Simulation summary

[r²SCAN] YbRh6P4 (P-6): bulk modulus of elasticity = 180 GPa
[r2SCAN+rVV10] BaCaGeS4 (P21/m): bulk modulus of elasticity = 39.1 GPa